* trigonal HgAs₂O₆ in P3̄1m, No. 162, 300 K: DFT (r2SCAN) frequency below which phonons contribute 50% of κL in 100 nm grains 147 cm^-1, frequency below which phonons contribute 90% of κL in 100 nm grains 398 cm^-1
* rhombohedral KTbS₂ in R3̄m, No. 166, 600 K: r2SCAN+rVV10 frequency below which phonons contribute 50% of κL in 100 nm grains 73 cm^-1, frequency below which phonons contribute 90% of κL in 100 nm grains 132 cm^-1
* mcconnellite (cuprous chromite), 600 K: r2SCAN+U frequency below which phonons contribute 50% of κL in 100 nm grains 176 cm^-1, frequency below which phonons contribute 90% of κL in 100 nm grains 313 cm^-1
* cubic NiGaCr₄Se₈ in F4̄3m, No. 216, 300 K: DFT (r2SCAN) frequency below which phonons contribute 50% of κL in 100 nm grains 66 cm^-1, frequency below which phonons contribute 90% of κL in 100 nm grains 131 cm^-1
* Fe2WO6 in Pbcn, at 600 K: r2SCAN+U frequency below which phonons contribute 50% of κL in 100 nm grains 75 cm^-1, frequency below which phonons contribute 90% of κL in 100 nm grains 266 cm^-1
* orthorhombic GeRuS in Pmn2₁, No. 31, 600 K: DFT (r2SCAN) frequency below which phonons contribute 50% of κL in 100 nm grains 108 cm^-1, frequency below which phonons contribute 90% of κL in 100 nm grains 200 cm^-1
* hexagonal Y₃MnInS₇ in P6₃, No. 173, 600 K: DFT (r2SCAN) frequency below which phonons contribute 50% of κL in 100 nm grains 38 cm^-1, frequency below which phonons contribute 90% of κL in 100 nm grains 125 cm^-1
* ZnGeO3 in Pnma, at 600 K: DFT (r2SCAN) frequency below which phonons contribute 50% of κL in 100 nm grains 97 cm^-1, frequency below which phonons contribute 90% of κL in 100 nm grains 391 cm^-1
* orthorhombic BaSm₂O₄ in Pnma, No. 62, 600 K: DFT (r2SCAN) frequency below which phonons contribute 50% of κL in 100 nm grains 63 cm^-1, frequency below which phonons contribute 90% of κL in 100 nm grains 143 cm^-1
* Ag2Cr3SbS8 in R-3m, at 600 K: DFT (r2SCAN) frequency below which phonons contribute 50% of κL in 100 nm grains 55 cm^-1, frequency below which phonons contribute 90% of κL in 100 nm grains 202 cm^-1
* ZnSc₂S₄ thiospinel, 300 K: DFT (r2SCAN) frequency below which phonons contribute 50% of κL in 100 nm grains 72 cm^-1, frequency below which phonons contribute 90% of κL in 100 nm grains 176 cm^-1
* orthorhombic Sr₃AlP₃ in Pnma, No. 62, 300 K: r2SCAN+rVV10 frequency below which phonons contribute 50% of κL in 100 nm grains 63 cm^-1, frequency below which phonons contribute 90% of κL in 100 nm grains 184 cm^-1